Simulation summary

Task: estimate the r2SCAN result for Au2GaMgZn (P3m1, no. 156).
Answer: G 31.8 GPa, Young's modulus E 85.9 GPa, Poisson's coefficient ν 0.35, mass per unit volume 10.1 g/cm^3, bulk modulus of elasticity 92.9 GPa and A_U 1.2

Task: estimate the Boltzmann equation in r²SCAN result for Ge3O8Zn2 (P4332, no. 212).
Answer: Wigner coherence term as a fraction of the total lattice thermal conductivity at 300 K (r2SCAN, Boltzmann transport) 4.65 %, anisotropy factor κ_lat(max)/κ_lat(min) at T = 300 K from the BTE with the r2SCAN meta-GGA 1.00, lattice thermal conductivity along the least conductive direction at 300 K (BTE, r2SCAN) 10.97 W/m·K, mean fractional phonon linewidth at T = 300 K from r²SCAN Boltzmann transport calculations 1.44 % and mean phonon thermal conductivity at 300 K calculated with the r2SCAN functional 11.0 W/m·K